Calculated properties

Q: What does r²SCAN+U give for Cs2TlNi2F7 [No. 139]?
A: The Ni–F nearest-neighbor distance is 1.99 Å, the Tl–F nearest-neighbor distance is 2.91 Å and the Cs–F nearest-neighbor distance is 2.95 Å.

Q: What does r²SCAN give for Ti4CrTc5 [No. 123]?
A: The plasma frequency is 5.54 eV, the Fermi-surface rms average of vF is 4.69 ×10⁵ m/s, the ρ0λ product is 8.53 ×10⁻¹⁶ Ω m², the lowest plasma frequency ωp is 4.37 eV, the ωp,max is 6.05 eV and the electrical resistivity times electron mean free path (ρ·λ) for transport along the best axis is 7.42 ×10⁻¹⁶ Ω m².